Calculations on the (101) surface plane of Sn10Y11 in I4/mmm (2 Sn termination above Y) with r²SCAN yield a tensile surface stress averaged over directions of 1.8 N/m.
With HSEsol, we obtain for the (100) surface plane of Nb2Ti4CN5 in C2/m (9.1 Å thick) a work function of 3.10 eV.
Calculations on GaAl2As3 in I-4m2 (+2% uniaxial strain along [001]) with PBEsol on HSE06 bands+SOC yield an electron mobility at 300 K (mean over directions) of 413.6 cm²/(V s), an electron mobility at 300 K (along the stress) of 527.5 cm²/(V s), an electron mobility at 300 K (across the stress, on average) of 356.7 cm²/(V s), a hole mobility at 300 K (mean over directions) of 345.9 cm²/(V s), a hole mobility at 300 K (along the stress) of 263.4 cm²/(V s) and a hole mobility at 300 K (across the stress, on average) of 387.2 cm²/(V s).
With rVV10, we obtain for C22H12N2O2S in P-1 (remark: without LO-TO splitting) a highest zone-center phonon frequency of 3179 cm⁻¹.
With r²SCAN, we obtain for CaRuO4 in P-1 a density of 4.09 g/cm³, an energy above competing phases of 21 meV/atom and a cohesive energy of 5.09 eV/atom.
Calculations on Mg5Ca4Ba in P4/mmm with r²SCAN yield a resistivity times mean free path along worst axis of 21.6 ×10⁻¹⁶ Ω m².
With r2SCAN+rVV10, we obtain for HfY2Rb3S6 in C2/m a unscreened plasma energy of free electrons of 2.15 eV, a least unscreened plasma energy over polarisations of 1.37 eV, a lowest plasmon of 1.14 eV, a width of clear window above plasmon of 2.20 eV, a sunlight absorbed by an opaque piece of 78 % and a daylight through a 10 nm film of 88 %.
With HSE06, we obtain for W3Ti2Ta in Amm2 a density of states within about 0.2 eV of the Fermi level of 0.972 states/eV per atom, a shear modulus (Hill average) of 64.22 GPa, a Young's modulus (Hill average) of 175.6 GPa, a Poisson's ratio (Hill average) of 0.367, a longitudinal speed of sound in a polycrystal of 4.670 km/s and a transverse speed of sound in a polycrystal of 2.139 km/s.
Calculations on valence-band holes in Sr2GeTe2S2 in P21/m with r2SCAN+SOC (remark: The undoped crystal's own electrons and holes change the coefficient by 10 μV/K or more up to 10¹⁸ per cm³ at 600 K and up to 10¹⁹ at 900 K, and the second set's often at heavier doping and lower temperature too. Those values hang on the gap, and on giving electrons and holes the same relaxation time. r2SCAN usually makes a gap too narrow. HSE06 gives these bands a gap of 0.99 eV) yield a Seebeck coefficient at 600 K (doping 1e+18 per cm³) of 490 μV/K, a Seebeck coefficient at 600 K (doping 1e+19 per cm³) of 314 μV/K and a Seebeck coefficient at 600 K (doping 1e+20 per cm³) of 142 μV/K.
With r²SCAN, we obtain for NbIrSi in Pnma a highest mode slope of 2.9 cm-1/GPa, a highest mode Gruneisen parameter of 1.67, a least Gruneisen parameter of modes from 50 cm-1 of 1.46 and a bulk modulus of 261 GPa.
With r2SCAN+U, we obtain for Fe3CuSr4O12 in Im-3m a magnetisation of 0.51 T and a spin polarisation at Fermi level of -35 %.
With r²SCAN, we obtain for the Co(Ni) defect (next to 3 Al, 1 Cu, 3 Ni and 4 Ti) in Al2CuNi3Ti2 in P3m1 (sublattice concentration 1/12) a density of states within about 0.4 eV of the Fermi level of 0.545 states/eV per atom.